Simulation summary

At the r²SCAN0 level, wurtzite CuI shows a calculated band gap of 3.80 eV. Measurements on CuI (sphalerite, F-43m) find a band gap of 3.06 eV (298 K). At the r2SCAN level, monoclinic LiNi2O4 (P2/m) shows a calculated band gap of 0.16 eV. At the HSE06 level, rhombohedral Ba2TaSbO6 (R3) shows a calculated band gap of 3.44 eV. At the HSE06 level, RbBaBi (Pnma) shows a calculated band gap of 0.70 eV. According to SCAN, trigonal In2GaN3 (P-3m1) (using the Sc2GaN3 cell parameters) has a calculated band gap of 1.37 eV. According to HSE06@PBE, cristobalite-type BPO4 (I-4) has a calculated band gap of 9.42 eV. According to r2SCAN, D022 TiAl3 (uniaxial [001] strain of +1.6%, laterally clamped) has a calculated band gap of 0.00 eV. Experiment gives unstrained TiAl3 (phase not stated) a band gap of 0 eV (metallic, no gap). According to PBEsol0, orthorhombic K2AuP (Cmcm) has a calculated band gap of 1.97 eV. According to PBEsol0, half-Heusler YPtBi has a calculated band gap of 0.00 eV. At the LDA level, an atomically thin sheet of monoclinic ordered Hf0.5Zr0.5Se2 (P2_1/m) (N = 2 layers) shows a calculated band gap of 0.25 eV. At the r²SCAN+U level, orthorhombic Rb2MnF5 (Cmc2_1) shows a calculated band gap of 1.73 eV. At the r²SCANh level, orthorhombic BeIn2S4 (Pnma) shows a calculated band gap of 2.28 eV.